Within DFT-r2SCAN, CsSnI3 [Cmmm] is found to have a mean electron effective mass of 0.19 m_e.

Within DFT-PBE, rhombohedral TiSiC2 [R3m] is found to have a mean electron effective mass of 0.82 m_e.

Within DFT-PBEsol, alpha-anhydrous beryllium sulfate (+2.4% isotropic strain within the (001) plane) is found to have a mean electron effective mass of 0.62 m_e.

Within DFT (LDA), cubic Tl3TaO4 [I-43m] is found to have a mean electron effective mass of 0.46 m_e.

Within r2SCAN+D4, monoclinic HgSb2S4 [C2/m] is found to have a mean electron effective mass of 0.51 m_e.

cubic perovskite MgAgF3 [Pm-3m] was studied in WC, where its mean electron effective mass equals 0.44 m_e.

Within DFT-PBEsol, β-trigermanium tetranitride (+2.4% biaxial strain parallel to (0001), zero out-of-plane strain) is found to have a mean electron effective mass of 0.21 m_e.

YScAl2N4 [P4mm] was studied in DFT-r2SCAN (remark: doubtful), where its mean electron effective mass equals 0.28 m_e.

tetragonal SrCaW2O8 [I-4] was studied in DFT-PBEsol (remark: doubtful), where its mean electron effective mass equals 3.28 m_e.

orthorhombic indium telluride chloride [Pnma] was studied in DFT-r2SCAN, where its mean electron effective mass equals 0.26 m_e.

Within DFT-PBE, rhombohedral CsLi6BiO6 [R-3m] is found to have a mean electron effective mass of 0.44 m_e.

Within DFT (LDA), monoclinic SiGe2N4 [P2_1/m] is found to have a mean electron effective mass of 0.41 m_e.

beta-CrPO4 [Cmcm] was studied in DFT-PBE (remark: not the ground state), where its mean electron effective mass equals 1.09 m_e.

Within DFT-r2SCAN, monoclinic KLiZnO2 [C2/m] is found to have a mean electron effective mass of 0.42 m_e.

Al3As2Sb [I-4m2] was studied in DFT-PBEsol (remark: doubtful), where its mean electron effective mass equals 0.33 m_e.

Within SCAN, tetragonal niobium(III) nitride [I4_1md] is found to have a mean electron effective mass of 0.50 m_e.

marcasite ruthenium diphosphide was studied in DFT (LDA), where its mean electron effective mass equals 0.66 m_e.

rhombohedral Al2ScInN4 [R-3m] was studied in DFT-PBEsol, where its mean electron effective mass equals 0.47 m_e.

tetragonal ScAl2N3 [I-4m2] was studied in DFT-PBEsol, where its mean electron effective mass equals 0.45 m_e.

Li2CN2 [I4/mmm] (+1.5% biaxial strain in the (001) plane) was studied in DFT (LDA), where its mean electron effective mass equals 0.72 m_e.

Within revPBE, monoclinic Cu3LaAl2O6 [C2/m] is found to have a mean electron effective mass of 0.64 m_e.

rhombohedral K4ZnAs2 [R-3m] (under 1 GPa) was studied in DFT-PBEsol, where its mean electron effective mass equals 0.24 m_e.

tetragonal GaAl2P2Sb [I-4m2] (constrained to the GaAl2P2As lattice) was studied in WC, where its mean electron effective mass equals 0.31 m_e.

In2Al2S5O [C2] was studied in DFT-r2SCAN, where its mean electron effective mass equals 0.18 m_e.